| crystal | space group | theory | result |
|---|---|---|---|
| trigonal SnBr2O3S2 | P3121 | DFT-LDA | conventional cell volume (24 atoms) 447.8 Å³; volume per atom 18.66 Å³ |
| rhombohedral CuGaSn2O6 | R3 | rVV10+U | conventional cell volume (hexagonal axes) 356.2 Å³; number of atoms in the cell 30 |